First-principles data

With r2SCAN+rVV10, we obtain for hexagonal TaB2(0001) on top of orthorhombic Si2N2O(110) (remark: this method failed a lab check: work of separation) a work of separation of 2.63 J m⁻².
Calculations on P63/mmc Pt2B(10-10) on Cm ScAl3N4(010) [wurtzite (11-20)] with r2SCAN+rVV10 (remark: this method failed a lab check: work of separation) yield a work of separation of 3.18 J m⁻².